Simulation summary

With r2SCAN, we obtain for Li₂Zn₃S₄ [P4̄2m] a total spin moment of 0.00 μB/formula unit. With HSE06, we obtain for Ba₂ZnMoO₆ [Fm3̄m] a total spin moment of 0.00 μB/formula unit. With r2SCAN, we obtain for Mn₄Nb₂O₁₃ [C2/m] a total spin moment of 0.00 μB/formula unit. With r2SCAN+rVV10, we obtain for Cs₂SrMnI₅Br [I4mm] (remark: another spin order may be lower) a total spin moment of 5.0 μB/formula unit. With r2SCAN+U, we obtain for AcNpHfO₆ [P3̄1c] a total spin moment of 2.00 μB/formula unit. Calculations on BaPbRu₂O₆ [P4/nbm] with LAK (remark: another spin order may be lower) yield a total spin moment of 4.07 μB/formula unit. With LAK, we obtain for RbV₂O₅ [Pmmn] (remark: another spin order may be lower) a total spin moment of 1.00 μB/formula unit. With r2SCAN, we obtain for Ba₂La₂Cu₁₃ [R3̄m] (remark: the magnetic order is undecided) a total spin moment of 0.73 μB/formula unit.